Calculated properties

C14H18N12NiO8 (P-1)
functional: r2SCAN+rVV10
site moments (Ni): 1.66 μB

GdTiSbO6 (P312)
functional: DFT-r2SCAN
site moments (Gd): 6.88 μB

lanthanum europium bromide (LaEuBr4) (C2/c)
functional: r2SCAN+rVV10
site moments (Eu): 6.92 μB

La3Co2Sn7 intermetallic (Cmmm)
functional: DFT-r2SCAN
site moments (Co): 0.71 μB

LaMnO3 (C2/c)
functional: r2SCAN+U
site moments (Mn): 3.46 μB
experiment: LaMnO3 (Pnma): ordered moment 3.7 μB (for Mn)

copper molybdenum oxide (Cu3Mo4O12) (R-3)
functional: r2SCAN+U
site moments (Cu): -0.52 μB

manganese vanadium germanide (Mn2VGe) (Fm-3m)
functional: DFT-r2SCAN
site moments (Mn): 3.48 μB
site moments (V): -1.89 μB

plutonium hafnium chloride (PuHfCl6) (C2/m)
functional: r2SCAN+rVV10
site moments (Pu): 5.17 μB
site moments (Hf): 0.19 μB

RuRh4Pt4 intermetallic (I4/mmm)
functional: DFT-r2SCAN
site moments (Ru): 0.86 μB
site moments (Rh): 0.23 μB
site moments (Pt): 0.10 μB

C18H12CuN2O2 (P21/c)
functional: r2SCAN+rVV10
site moments (N): 0.05 μB
site moments (Cu): 0.65 μB
site moments (O): 0.07 μB

NbNi2Ru (P4/mmm)
functional: DFT-r2SCAN
site moments (Nb): -0.06 μB
site moments (Ni): 0.29 μB
site moments (Ru): 0.15 μB

lithium yttrium protactinium sulfide (Li2Y2PaS6) (C2/m)
functional: DFT-r2SCAN
site moments (Pa): 0.90 μB

RhPd14Zn intermetallic (Amm2)
functional: DFT-r2SCAN
site moments (Rh): 1.15 μB

Li2CaEuF8 (I-4)
functional: DFT-r2SCAN
site moments (Eu): 5.52 μB

potassium thallium vanadium fluoride (KTl2V3F12) (R-3m)
functional: r2SCAN+U
site moments (V): 1.51 μB

calcium vanadium fluoride (CaVF6) (P-1)
functional: r2SCAN+U
site moments (V): 0.79 μB